CdHg₂ZnS₄ (R3m) was studied in PET-OMat-S (machine-learned potential), where its single-crystal elastic constant C44 equals 16.57 GPa, its Poisson's ratio from the Hill-averaged bulk and shear moduli equals 0.344, its longitudinal wave speed cL in a polycrystal equals 3.653 km/s, its shear sound speed (polycrystalline) equals 1.782 km/s and its ΘD (elastic) equals 203.8 K.
RbK2Ag3Sb2 (R-3m) was studied in PET-MAD-S 1.6 (machine-learned potential), where its single-crystal elastic constant C44 equals 12.76 GPa, its highest zone-center phonon frequency of the computed cell equals 198.2 cm-1, its K₃Ag₃Sb₂–Rb₃Ag₃Sb₂ mixing energy (R3̄m endmembers as reference) equals -12.48 meV/atom, its Poisson's ratio from the Hill-averaged bulk and shear moduli equals 0.282, its longitudinal wave speed cL in a polycrystal equals 2.651 km/s and its shear sound speed (polycrystalline) equals 1.461 km/s.
CdZn3Se3Te (P3m1) was studied in PET-MAD-S 1.6 (machine-learned potential), where its single-crystal elastic constant C44 equals 19.10 GPa, its Poisson's ratio from the Hill-averaged bulk and shear moduli equals 0.311, its longitudinal wave speed cL in a polycrystal equals 3.909 km/s, its shear sound speed (polycrystalline) equals 2.049 km/s and its ΘD (elastic) equals 231.3 K.